DFT results

[r²SCAN] Rb5Tl9 (P-62m): NN Tl–Tl separation = 3.11 Å, minimum rubidium–thallium bond distance d_min = 3.77 Å
[r²SCAN] orthorhombic BaEr2O4 (Pnma): minimum erbium–oxygen bond distance d_min = 2.22 Å, minimum barium–oxygen bond distance d_min = 2.70 Å